DFT results

| formula | space group | functional | result |
|---|---|---|---|
| ordered NaSbS0.5TeSe0.5 | P1, No. 1 | PET-OMAD-S (machine-learned potential) | volume of the unit cell (8 atoms) 231.1 Å³ |
| CrWSi4 | F222, No. 22 | PBEsol | volume of the unit cell (Z = 4) 301.6 Å³ |